Compound & Space group & System & Method & Result & experimental value \\
\hline
NaBiMo2O8 & I-4 & - & r2SCAN+rVV10 & total magnetic moment per atom 0.00 μB per atom & - \\
B20 CoSi & P213 & - & DFT (LDA) & V/N 10.3 A^3/atom & - \\
SrLaTiMoO$_6$ & Pc & - & DFT-HSE06 & total magnetic moment per atom 0.00 μB per atom & - \\
ordered Mg$_{0.4}$Hg$_{0.4}$Cd$_{0.2}$Pd & P4/mmm & - & DFT-r2SCAN & total magnetic moment per atom 0.00 μB per atom & - \\
SbBiSeTe$_2$ & R3m & 2D sheet, thickness of 2 layers & PET-OMat-S+D3(BJ) (machine-learned potential) & cleavage energy 0.40 J/m² & - \\
AlCrO3 & R3c & double counting: following, kelvin: 600 & PBEsol+DMFT at 600 K, paramagnetic & maximum persistent local magnetic moment along one axis in the paramagnetic state (DMFT) 2.9 Bohr magnetons; maximum instantaneous local moment along a single axis (DMFT) 3.08 Bohr magnetons & - \\
dihafnium sulfide & P6$_3$/mmc & (10$\bar{1}$0) surface plane & DFT-r2SCAN & electron work function 4.05 eV & - \\
ThFeAsN & P4/nmm & - & DFT-r2SCAN & D$_{calc}$ 8.63 g/cm3; decomposition energy ΔE$_d$ (compound minus competing phases) -95 meV per atom; cohesive energy 5.82 eV atom⁻¹ & - \\
SrBi2 & P21/m & - & r2SCAN+rVV10 & D$_{calc}$ 8.27 g/cm3; decomposition energy ΔE$_d$ (compound minus competing phases) -13 meV per atom; cohesive energy 3.07 eV atom⁻¹; electronic DOS g(E$_F$) 0.23 per eV per atom & - \\
TiAl & P-3m1 & - & PET-OMAD-S (machine-learned potential) & elastic stiffness c44 60.20 GPa; VRH Poisson's ratio 0.241; longitudinal sound velocity v$_l$ (polycrystalline) 6.637 km s⁻¹; v$_t$ (polycrystal) 3.879 km s⁻¹; θ$_D$ from elastic constants 504.2 K & TiAl (γ, P4/mmm): Poisson's ratio = 0.238 \\
Sr$_2$HgAs$_2$ & Ibam & - & DFT-r2SCAN & theoretical minimum direct band gap 0.63 eV & - \\
NiPdBe$_2$ & Fm$\bar{3}$m & - & DFT-r2SCAN & ρ(300 K) for 8 nm × 8 nm wire from r2SCAN 23.7 μΩ·cm & - \\
K5Na5In2O8 & Pmc21 & temperature: 300 & Boltzmann equation in PET-MAD, on a structure that the potential relaxed and DFT didn't & off-diagonal fraction κ$_{OD}$/κ$_L$ at 300 K (phonon Boltzmann transport, MLFF) 60 %; MLIP-BTE ratio of four-phonon to total scattering for heat-conducting modes at T = 300 K 16 %; phonon mean-free-path at a normalised accumulated thermal conductivity of 0.5 at 300 K (Peierls–Boltzmann equation, ML interatomic potential) 3.7 nm & - \\
ScYAlN$_3$ & P3m1 & - & DFT-PBEsol & E$_{form}$ -1.65 eV atom⁻¹ & - \\
Zr$_5$AlPb$_3$ & P6$_3$/mcm & - & DFT-PBEsol & PBEsol orientation-averaged coefficient of linear thermal expansion α at 300 K in the full quasiharmonic approximation 10.2 10⁻⁶/K; degree of compensation of positive thermal expansion by NTE modes at T = 300 K, calculated with PBEsol 0.0 % & - \\
ordered GaP$_{0.5}$As$_{0.5}$ & R3m & Si dopant on an As site (site 1 of 2), 1 out of 8 & DFT-PBEsol & theoretical largest gap near E$_F$ 0.752 eV; theoretical energy gap between occupied and unoccupied states 0.000 eV & undoped GaP0.5As0.5 (alloy, F-43m): band gap = 2.05 eV \\